First-principles data

With PET-OMat-S (machine-learned potential), we obtain for Pt2FeSi (space group Fmmm) a cell volume V of 447.3 Å³ and a number of formula units Z of 8.
Calculations on hexagonal Ni2In (space group P63/mmc) with MACE-MPA-0 (machine-learned potential) yield a unit cell volume of 84.75 Å³ and a number of atoms in the cell of 6.
With MACE-MPA-0 (machine-learned potential), we obtain for Tl2Te5 (space group I4/m) a cell volume V (14 atoms) of 492.1 Å³ and a volume per atom of 35.15 Å³.
With r2SCAN meta-GGA, we obtain for BaCu5Al2Ge (space group Cmcm) a volume of the conventional unit cell of 622.8 Å³ and a number of atoms in the cell of 36.